Crystal	Space group	System	Theory	Remark	Result
GaBaGeH	P3m1	mobile electrons	r²SCAN+SOC	The undoped crystal's own electrons and holes change the coefficient by 10 μV/K or more up to 10¹⁸ per cm³ at 900 K, and the second set's often at heavier doping and lower temperature too. Those values hang on the gap, and on giving electrons and holes the same relaxation time. r2SCAN usually makes a gap too narrow. HSE06 gives these bands a gap of 0.81 eV	highest power factor over relaxation time (with a coefficient of at least 100 microvolt per K, 300 K) 15 ×10¹⁰ W/(m K² s)
cubic SiP₂	-	mobile electrons	HSE06+SOC	-	highest power factor over relaxation time (300 K) 3.8 ×10¹⁰ W/(m K² s); highest power factor over relaxation time (600 K) 11 ×10¹⁰ W/(m K² s); highest power factor over relaxation time (900 K) 16 ×10¹⁰ W/(m K² s)
zinc beryllium sulfide (ZnBeS₂)	Cm	hole transport	HSE06+SOC	-	highest power factor over relaxation time (300 K) 12 ×10¹⁰ W/(m K² s); highest power factor over relaxation time (600 K) 36 ×10¹⁰ W/(m K² s); highest power factor over relaxation time (900 K) 62 ×10¹⁰ W/(m K² s)
intermetallic ZrIrBi	F4̄3m	mobile electrons	HSE06+SOC	-	highest power factor over relaxation time (300 K) 1.3 ×10¹⁰ W/(m K² s); highest power factor over relaxation time (600 K) 3.6 ×10¹⁰ W/(m K² s); highest power factor over relaxation time (900 K) 9.1 ×10¹⁰ W/(m K² s)
half-Heusler SnAuEr	F4̄3m	mobile electrons	r²SCAN+SOC	The undoped crystal's own electrons and holes change the coefficient by 10 μV/K or more up to 10²⁰ per cm³ at 300 K, up to 10²⁰ at 600 K and up to 10²⁰ at 900 K, and the second set's often at heavier doping and lower temperature too. Those values hang on the overlap, and on giving electrons and holes the same relaxation time. r2SCAN can close a real gap. In the DFT code and without spin-orbit coupling, HSE06 gives these bands a gap of 0.20 eV	highest power factor over relaxation time (300 K) 12 ×10¹⁰ W/(m K² s); highest power factor over relaxation time (600 K) 33 ×10¹⁰ W/(m K² s); highest power factor over relaxation time (900 K) 56 ×10¹⁰ W/(m K² s)
samarium tantalum oxide (SmTaO₄)	P2/c	mobile electrons	DFT-HSE06	-	highest power factor over relaxation time (300 K) 10 ×10¹⁰ W/(m K² s); highest power factor over relaxation time (600 K) 23 ×10¹⁰ W/(m K² s); highest power factor over relaxation time (900 K) 32 ×10¹⁰ W/(m K² s)
Sr₅Te₄Se	I4/mmm	mobile electrons	HSE06+SOC	-	highest power factor over relaxation time (300 K) 9.6 ×10¹⁰ W/(m K² s); highest power factor over relaxation time (600 K) 26 ×10¹⁰ W/(m K² s); highest power factor over relaxation time (900 K) 48 ×10¹⁰ W/(m K² s)
intermetallic CaAgBi	P6₃mc	mobile electrons	r²SCAN+SOC	The undoped crystal's own electrons and holes change the coefficient by 10 μV/K or more up to 10²⁰ per cm³ at 300 K, up to 10²⁰ at 600 K and up to 10²¹ at 900 K, and the second set's often at heavier doping and lower temperature too. Those values hang on the overlap, and on giving electrons and holes the same relaxation time. r2SCAN can close a real gap. HSE06 gives these bands no gap	highest power factor over relaxation time (300 K) 19 ×10¹⁰ W/(m K² s); highest power factor over relaxation time (600 K) 59 ×10¹⁰ W/(m K² s); highest power factor over relaxation time (900 K) 94 ×10¹⁰ W/(m K² s)
AgSn2As3	Cc	holes	HSE06+SOC	-	highest power factor over relaxation time (300 K) 5.4 ×10¹⁰ W/(m K² s); highest power factor over relaxation time (600 K) 15 ×10¹⁰ W/(m K² s); highest power factor over relaxation time (900 K) 27 ×10¹⁰ W/(m K² s)
AgAsSeO₆	P312	hole transport	r²SCAN+SOC	The undoped crystal's own electrons and holes change the coefficient by 10 μV/K or more up to 10¹⁸ per cm³ at 600 K and up to 10¹⁹ at 900 K, and the second set's often at heavier doping and lower temperature too. Those values, of which some even have their sign reversed, hang on the gap, and on giving electrons and holes the same relaxation time. r2SCAN usually makes a gap too narrow. HSE06 gives these bands a gap of 1.97 eV	highest power factor over relaxation time (300 K) 45 ×10¹⁰ W/(m K² s); highest power factor over relaxation time (600 K) 72 ×10¹⁰ W/(m K² s); highest power factor over relaxation time (900 K) 80 ×10¹⁰ W/(m K² s)
silver magnesium tin selenide (Ag₂MgSnSe₄)	I4̄	mobile electrons	r²SCAN+SOC	The undoped crystal's own electrons and holes change the coefficient by 10 μV/K or more up to 10¹⁸ per cm³ at 900 K, and the second set's often at heavier doping and lower temperature too. Those values hang on the gap, and on giving electrons and holes the same relaxation time. r2SCAN usually makes a gap too narrow. HSE06 gives these bands a gap of 1.27 eV	highest power factor over relaxation time (300 K) 1.3 ×10¹⁰ W/(m K² s); highest power factor over relaxation time (600 K) 3.6 ×10¹⁰ W/(m K² s); highest power factor over relaxation time (900 K) 9.2 ×10¹⁰ W/(m K² s)
thallium fluoride (TlF₃)	Pnma	hole transport	r²SCAN+SOC	The holes are so heavy that they may hop rather than move in bands, which the calculation assumes	highest power factor over relaxation time (300 K) 18 ×10¹⁰ W/(m K² s); highest power factor over relaxation time (600 K) 16 ×10¹⁰ W/(m K² s); highest power factor over relaxation time (900 K) 14 ×10¹⁰ W/(m K² s)
InSbSe₃	Cmc2₁	hole transport	HSE06+SOC	-	highest power factor over relaxation time (300 K) 10 ×10¹⁰ W/(m K² s); highest power factor over relaxation time (600 K) 28 ×10¹⁰ W/(m K² s); highest power factor over relaxation time (900 K) 42 ×10¹⁰ W/(m K² s)
Hf₂N₂Se	P6₃/mmc	mobile electrons	HSE06+SOC	-	highest power factor over relaxation time (300 K) 5.8 ×10¹⁰ W/(m K² s); highest power factor over relaxation time (600 K) 15 ×10¹⁰ W/(m K² s); highest power factor over relaxation time (900 K) 25 ×10¹⁰ W/(m K² s)
platinum tin sulfide (PtSnS₄)	C2/m	mobile electrons	HSE06+SOC	-	highest power factor over relaxation time (300 K) 30 ×10¹⁰ W/(m K² s); highest power factor over relaxation time (600 K) 63 ×10¹⁰ W/(m K² s); highest power factor over relaxation time (900 K) 78 ×10¹⁰ W/(m K² s)
barium calcium sulfide (BaCa₂S₃)	P3̄m1	hole transport	r²SCAN+SOC	-	highest power factor over relaxation time (with a coefficient of at least 100 microvolt per K, 300 K) 8.1 ×10¹⁰ W/(m K² s)
Be₄NaSbO₇	P6₃mc	hole transport	r²SCAN+SOC	-	highest power factor over relaxation time (300 K) 18 ×10¹⁰ W/(m K² s)
AlAgSiTe₄	I4̄	hole transport	r²SCAN+SOC	-	highest power factor over relaxation time (with a coefficient of at least 100 microvolt per K, 300 K) 8.9 ×10¹⁰ W/(m K² s)
huntite-type DyAl₃B₄O₁₂	-	mobile electrons	r²SCAN+SOC	-	highest power factor over relaxation time (300 K) 13 ×10¹⁰ W/(m K² s); highest power factor over relaxation time (600 K) 17 ×10¹⁰ W/(m K² s); highest power factor over relaxation time (900 K) 16 ×10¹⁰ W/(m K² s)
zircon-type YAsO₄	-	mobile electrons	r²SCAN+SOC	-	highest power factor over relaxation time (with a coefficient of at least 100 microvolt per K, 900 K) 14 ×10¹⁰ W/(m K² s)
InSrAsO	P6₃mc	mobile electrons	r²SCAN+SOC	-	highest power factor over relaxation time (with a coefficient of at least 100 microvolt per K, 600 K) 4.7 ×10¹⁰ W/(m K² s); highest power factor over relaxation time (with a coefficient of at least 100 microvolt per K, 900 K) 10 ×10¹⁰ W/(m K² s)
Ba3V2S8	R-3m	electrons	HSE06+SOC	-	highest power factor over relaxation time (300 K) 14 ×10¹⁰ W/(m K² s); highest power factor over relaxation time (600 K) 17 ×10¹⁰ W/(m K² s); highest power factor over relaxation time (900 K) 17 ×10¹⁰ W/(m K² s)
yttrium silver telluride (YAgTe₂)	P4̄2₁m	hole transport	HSE06+SOC	-	highest power factor over relaxation time (with a coefficient of at least 100 microvolt per K, 300 K) 5.5 ×10¹⁰ W/(m K² s); highest power factor over relaxation time (with a coefficient of at least 100 microvolt per K, 600 K) 19 ×10¹⁰ W/(m K² s)
lithium niobium oxide (Li₇NbO₆)	R3	hole transport	r²SCAN+SOC	-	highest power factor over relaxation time (300 K) 7.5 ×10¹⁰ W/(m K² s); highest power factor over relaxation time (600 K) 17 ×10¹⁰ W/(m K² s); highest power factor over relaxation time (900 K) 20 ×10¹⁰ W/(m K² s)